Simulation summary

## monoclinic TlInThF6 [Pm, no. 6]
HSE results
unit cell volume: 167.8 Å³
number of atoms in the cell: 9

## rhombohedral Y2OSeF2 [R-3m, no. 166]
GGA-PBEsol results
unit cell volume (hexagonal axes): 548.6 Å³
number of formula units Z: 6

## tetragonal BaO2 [I4/mmm]
LDA results
cell volume (Z = 2): 92.58 Å³

## Zr2MoPd [P4/mmm]
HSE results
cell volume (Z = 1): 73.81 Å³
volume per atom: 18.45 Å³

## Sn3Si2 [Imm2]
GFN1-xTB (tight binding) results
unit cell volume: 570.1 Å³
number of formula units Z: 4
volume per atom: 28.51 Å³

## orthorhombic dicadmium stannate
rev-vdW-DF2 results
cell volume V: 180.5 Å³
number of atoms in the cell: 14
volume per atom: 12.89 Å³

## simple cubic barium bismuth oxide
PET-OMat-S (machine-learned potential) results
unit cell volume (5 atoms): 86.81 Å³

## orthorhombic MoP6 [Cmmm, no. 65]
r²SCAN results
unit cell volume (28 atoms): 477.7 Å³